Simulation summary

| compound | symmetry | theory | remark | result |
|---|---|---|---|---|
| Na3Dy3HfS8 | R-3m | r2SCAN | - | unit cell volume (hexagonal axes) 1059 Å³; number of formula units Z 3 |
| Cd4SeS3 | P-43m | r2SCAN | - | unit cell volume 210.7 Å³; number of formula units Z 1; volume per atom 26.34 Å³ |
| hexagonal chromium disilicide | - | PBEsol | - | volume of the conventional unit cell (9 atoms) 104.3 Å³ |
| mercury (Hg) | P6/mmm | PBE | doubtful | unit cell volume (3 atoms) 88.47 Å³ |
| HfWO5 | Pmn2_1 | LDA | - | volume of the conventional unit cell (Z = 2) 193.7 Å³ |
| Hf5Ag3 | P4/mmm | PBEsol | - | conventional cell volume (8 atoms) 156.5 Å³ |
| CoNiSi4 | R-3m | r2SCAN | - | conventional cell volume (hexagonal axes) 227.5 Å³; number of formula units Z 3 |
| Bi3InS6 | P2_1/m | MACE-MPA-0+D3(BJ) (machine-learned potential) | - | unit cell volume (20 atoms) 468.9 Å³ |
| In4BNP4 | Cm | PET-MAD-S 1.6 (machine-learned potential) | - | volume of the conventional unit cell 404.9 Å³; number of atoms in the cell 20 |
| Sc4N3F2 | C2/m | r2SCAN | - | conventional cell volume (Z = 2) 226.8 Å³ |
| Ga3NPSb | P3m1 | mBEEF | - | volume of the unit cell 119.4 Å³; number of formula units Z 1 |
| Ga3Al3As2P4 | Cm | SevenNet-l3i5 (machine-learned potential) | - | unit-cell volume (24 atoms) 518.6 Å³ |